{"formula": "CaSc₂ZrO₆", "sg": "R3", "xc": "r2SCAN", "electronic permittivity": 4.17, "ionic permittivity": 13.4, "refractive index": 2.04, "birefringence": 0.067, "reflectance below the gap": 0.117, "electronic polarisability [Å³ per formula unit]": 15.3}
{"formula": "ScCo2Pb", "sg": "Fm-3m", "xc": "r2SCAN", "density of states within about 0.2 eV of the Fermi level [states/eV per atom]": 0.757, "mean Fermi velocity [10⁵ m/s]": 3.070, "spin polarisation near the Fermi level [%]": -36.99, "largest spin moment on one atom [μB]": 1.118}
{"formula": "Mn₃NiP₂", "sg": "Pmc2₁", "xc": "r2SCAN", "mean Bader basin volume (Mn) [Å³]": 10.6, "mean Bader basin volume (Ni) [Å³]": 11.2, "mean Bader basin volume (P) [Å³]": 16.4}
{"formula": "ZnSeSC₂O₆F₆", "sg": "R3", "xc": "r²SCAN+D3(BJ)", "mean electron mass [electron masses]": 1.16}